| Formula | Space group | Case | Method | Result |
|---|---|---|---|---|
| PdNiMg₂ | P4/mmm | - | r²SCAN | reflectance (450 nm) 61 %; reflectance (550 nm) 61 %; reflectance (633 nm) 62 %; reflectance (650 nm) 61 % |
| Nb₂Ba₄O₉ | P6₃/m | - | r²SCAN | shear modulus 33 GPa; Young's modulus 88 GPa |
| BaCa2ZnSe4 | Cmcm | - | r2SCAN+rVV10 | electron density of states mass 0.48 m_e; effective density of conduction states at 300 K 8.4e+18 per cm³; distance to the next conduction band 0.19 eV; hole mass 0.76 m_e; hole density of states mass 0.96 m_e; effective density of valence states at 300 K 2.4e+19 per cm³ |
| AuSbF₂ | Cmcm | - | r2SCAN+rVV10 | volume 19.7 Å³/atom |
| Ag₁₀CaBa | Pmmm | - | r²SCAN | states at the Fermi level per eV per atom of its element (Ba 5d) 0.75; states at the Fermi level per eV per atom of its element (Ca 3d) 0.40; states at the Fermi level per eV per atom of its element (Ag 4d) 0.044 |
| IrK₄O₄ | C2/m | - | HSE06 | calculated widest gap near the Fermi level 2.273 eV; calculated gap between filled and empty levels 2.273 eV; largest spin moment on one atom 1.432 μB |
| Ca₂BaP₂ | P3̄m1 | neutral vacant calcium site, 45-atom cell | r2SCAN+D3(BJ)-ATM | net spin moment of the cell 2 μB; largest spin moment on one atom 0.385 μB |
| V3S | I-42m | - | r²SCAN | vibrational free energy (50 K) 48 meV/atom; vibrational free energy (100 K) 47 meV/atom; vibrational free energy (200 K) 37 meV/atom; vibrational free energy (298 K) 17 meV/atom; vibrational free energy (600 K) -82 meV/atom; vibrational free energy (1000 K) -272 meV/atom |